Simulation summary

r2SCAN+rVV10 run on Sn2AgSe4 (Fd-3m) finished: occupied Se 4p band center relative to the Fermi level = -3.52 eV